Calculated properties

According to vdW-DF3-opt1, intermetallic WRh in Pmma, orthorhombic has a cell volume per atom of 14.6 Å3/atom.

According to r2SCAN+U, Sr3Fe2O5 in Immm (at 600 K) has a cutoff frequency for 50% of the phonon heat transport of 76 1/cm and a cutoff frequency for 90% of the phonon heat transport of 261 1/cm.

According to r2SCAN + SOC, electron transport in sodium gold selenide NaAuSe2 in P2_1/c, monoclinic (remark: The undoped crystal's own electrons and holes change the coefficient by 10 μV/K or more up to 10¹⁸ per cm³ at 900 K, and the second set's often at heavier doping and lower temperature too. Those values hang on the gap, and on giving electrons and holes the same relaxation time. r2SCAN usually makes a gap too narrow. HSE06 gives these bands a gap of 1.56 eV) has a largest ratio of power factor to scattering time at 300 K of 21 ×10¹⁰ W/(m K² s), a largest ratio of power factor to scattering time at 600 K of 34 ×10¹⁰ W/(m K² s) and a largest ratio of power factor to scattering time at 900 K of 38 ×10¹⁰ W/(m K² s).

According to DFT-r2SCAN, LaTaN3 in Cm (at 600 K) has a median free path of the heat carriers of 16 nm, a median speed of heat-carrying phonons of 2.8 km/s and a median relaxation time of heat-carrying phonons of 5.5 ps.

At the r2SCAN+rVV10 level, the 237Np Mössbauer spectrum of Rb3La2NpTe6 in C2/m shows a Np IS vs. NpAl2 of 25 mm/s.

At the DFT-r2SCAN level, M'-type O4TaTm shows a stiffness coefficient c44 of 59.3 GPa, a stiffness coefficient c55 of 79.1 GPa, a stiffness coefficient c66 of 76.6 GPa, a stiffness coefficient c15 of 18.8 GPa, a stiffness coefficient c25 of -8.1 GPa and a stiffness coefficient c35 of 15.0 GPa.

At the r2SCAN + SOC level, O2Sc2Se in P6_3/mmc, hexagonal shows a ratio of a-axis electrical conductivity to relaxation time at 900 K without doping of 0.0023 ×10¹⁸ per Ω m s and an intrinsic c-axis conductivity per unit relaxation time (σc/τ) at T = 900 K of 0.00065 ×10¹⁸ per Ω m s.

At the DFT-r2SCAN level, intermetallic PtCu2Au5 in Pbam, orthorhombic shows a Pt 5d orbital occupancy per atom of 9.2, a centre of gravity of the occupied Pt 5d states with respect to the Fermi energy of -2.65 eV, a Cu 3d orbital occupancy per atom of 9.8, a centre of gravity of the occupied Cu 3d states with respect to the Fermi energy of -2.12 eV, an Au 5d orbital occupancy per atom of 9.7 and a centre of gravity of the occupied Au 5d states with respect to the Fermi energy of -4.50 eV.

According to DFT-r2SCAN, the potassium copper selenide KCu2Se2 in I4/mmm, tetragonal has a ρ(300 K) of 46.0 μΩ·cm.

At the r2SCAN + SOC level, hole carriers in scandium tantalum cobalt antimonide ScTaCo2Sb2 in Pmn2_1, orthorhombic (remark: The undoped crystal's own electrons and holes change the coefficient by 10 μV/K or more up to 10¹⁹ per cm³ at 900 K, and the second set's often at heavier doping and lower temperature too. Those values hang on the gap, and on giving electrons and holes the same relaxation time. HSE06 gives these bands a gap of 1.21 eV) shows a 600 K Seebeck coefficient when doped to 1e+18 carriers per cubic centimeter of 655 μV K⁻¹, a 600 K Seebeck coefficient when doped to 1e+19 carriers per cubic centimeter of 458 μV K⁻¹, a 600 K Seebeck coefficient when doped to 1e+20 carriers per cubic centimeter of 266 μV K⁻¹ and a 600 K Seebeck coefficient when doped to 1e+21 carriers per cubic centimeter of 129 μV K⁻¹.

At the r2SCAN0 level, Zn2Cd2SeTe3 in C2 shows a calculated direct band gap of 2.566 eV.

According to r2SCAN+rVV10, KDy2Cl7 in P21/c (at 300 K) has an intragranular κ_lat along the a axis (grain size 100 nm) of 0.69 W/(m K), a lattice thermal conductivity along the b axis within a single 100 nm grain of 0.58 W/(m K) and an intragrain lattice thermal conductivity along c for a grain size of 100 nm of 0.28 W/(m K).

At the DFT-HSE06 level, F3O3Rb3W in R3, rhombohedral (remark: without LO-TO splitting) shows a highest optical phonon frequency at Γ of 941 1/cm.

According to r2SCAN+rVV10, the rubidium rhenium selenide Rb2Re3Se6 in C2/c, monoclinic has an electron effective mass m* of 1.90 m0.

At the DFT-r2SCAN level, intermetallic Nb14WGa in P4/mmm, tetragonal shows a reflectance (λ = 450 nm) of 54 %, a reflectance (λ = 550 nm) of 59 %, a reflectance (λ = 633 nm) of 66 % and a reflectance (λ = 650 nm) of 67 %.

According to DFT-r2SCAN, the lanthanum ruthenium phosphide La5Ru19P12 in P-62m, hexagonal has a N_5d(EF) of La in states/(eV·La atom) of 0.39, a N_4f(EF) of La in states/(eV·La atom) of 0.063, a N_4d(EF) of Ru in states/(eV·Ru atom) of 0.63 and a N_3p(EF) of P in states/(eV·P atom) of 0.14.